Computed values

[r2SCAN+rVV10] C16H13IN2O (space group P-1): conduction-band effective mass at 19° from the a axis = 12 m0, electron effective mass m_e* (18° off the b-axis) = 30 m0, electron effective mass along a direction 15° from the reciprocal axis c* = 35 m0
[r2SCAN+rVV10] C14H10Cl2O2 (space group P-1): effective electron mass at 15° to the c direction = 1.6 m0, m_e* at 16° from the (010) plane normal = 5.7 m0
[r2SCAN+U] MoCsF4 (space group P21/c): m_e*[010] = 0.72 m0, electron effective mass along c = 0.75 m0
[r2SCAN] GaPbNaF6 (space group P312): electron eff. mass (ab plane) = 0.73 m0, electron effective mass along c = 0.63 m0
[r2SCAN+rVV10] CaGa2Se4 (space group I422): electron eff. mass (ab plane) = 0.36 m0, electron effective mass along c = 0.29 m0
[r2SCAN+rVV10] Pb2SeBr2 (space group R-3m): electron eff. mass (ab plane) = 0.23 m0, electron effective mass along c = 1.3 m0
[r2SCAN+rVV10] AmLi3Br6 (space group C2): effective mass m_n* for electrons 9° away from [101] = 5.8 m0, m_e*[010] = 16 m0
[r2SCAN] PaPbRbO5 (space group C2/c): effective mass m_n* for electrons 13° away from [101] = 0.71 m0, m_e*[010] = 1.2 m0, effective mass m_n* for electrons 9° away from [10−1] = 1.2 m0
[r2SCAN+rVV10] NpGaBr4 (space group Imma): effective electron mass in the a direction = 7.9 m0
[r2SCAN+rVV10] NpCuTlTe3 (space group Cmcm): effective electron mass in the a direction = 2.0 m0, m_e*[010] = 3.0 m0, electron effective mass along c = 5.5 m0
[r2SCAN+rVV10] C10H20I8S4 (space group P-1): electron effective mass along a direction 15° from the reciprocal axis c* = 3.8 m0, effective mass m_n* for electrons 20° away from [1−10] = 8.9 m0, effective mass m_n* for electrons 10° away from [110] = 38 m0
[r2SCAN+rVV10] C6H8Cl2N2Pd (space group P2/c): CB effective mass m_e* at 5° from the a* direction = 0.86 m0, m_e*[010] = 5.8 m0, effective electron mass at 5° to the c direction = 7.7 m0
[r2SCAN+U] KNi2(SeO4)2(OH)·H2O (space group Cm): effective mass m_n* for electrons 10° away from [10−1] = 0.54 m0, m_e*[010] = 0.65 m0, effective electron mass m*_e (∥ [101]) = 0.67 m0
[r2SCAN] HfBa4O6 (space group R-3c): electron eff. mass (ab plane) = 3.8 m0, electron effective mass along c = 2.6 m0
[r2SCAN+rVV10] AuLaSrTeSe2 (space group Cmcm): effective electron mass in the a direction = 0.52 m0, m_e*[010] = 1.1 m0, electron effective mass along c = 1.3 m0
[r2SCAN+rVV10] ordered NaI0.2Cl0.8 (space group I4/m): electron eff. mass (ab plane) = 0.38 m0, electron effective mass along c = 0.37 m0
[r2SCAN] KCdB3O6 (space group C2/c): effective electron mass at 6° to the c direction = 0.49 m0, CB effective mass m_e* at 6° from the a* direction = 0.67 m0, m_e*[010] = 0.70 m0
[r2SCAN+rVV10] MnMgSb2S4Br2 (space group C2/m): m_e*[010] = 0.22 m0, electron effective mass along a direction 16° from the reciprocal axis c* = 1.6 m0, conduction-band effective mass at 16° from the a axis = 7.4 m0
[r2SCAN+rVV10] TeO2F2 (space group P4/mmm): electron eff. mass (ab plane) = 0.42 m0, electron effective mass along c = 0.94 m0
[r2SCAN] Ag2Ba2TeSeF2 (space group P4mm): electron eff. mass (ab plane) = 0.32 m0, electron effective mass along c = 0.42 m0
[r2SCAN+U+rVV10] MnNa3Rb3Br8 (space group R-3m): electron eff. mass (ab plane) = 0.40 m0, electron effective mass along c = 0.39 m0
[r2SCAN+rVV10] Sr3Te2Se (space group P-3m1): electron eff. mass (ab plane) = 0.37 m0, electron effective mass along c = 0.38 m0
[r2SCAN+rVV10] C10H12N2OS2 (space group P-1): effective mass m_n* for electrons 23° away from [101] = 4.1 m0, effective mass m_n* for electrons 23° away from [1−10] = 6.5 m0, effective mass m_n* for electrons 6° away from [11−1] = 15 m0
[r2SCAN+U] MgV4O10·4H2O (space group P-1): electron effective mass m_e* (3° off the b-axis) = 4.2 m0, CB effective mass m_e* at 12° from the a* direction = 11 m0, electron effective mass along a direction 11° from the reciprocal axis c* = 44 m0